Simulation summary

Eu2HN3Si (#71) was studied in DFT (r2SCAN), where its magnetic moment per formula unit equals 12.00 μB.
Be2Ru (#194) was studied in DFT (r2SCAN), where its magnetic moment per formula unit equals 0.32 μB.
CrFO4S (#85) was studied in r2SCAN+U, where its magnetic moment per formula unit equals 0.00 μB.
Within r2SCAN+rVV10, BeTe2Zn (#26) is found to have a magnetic moment per formula unit of 0.00 μB.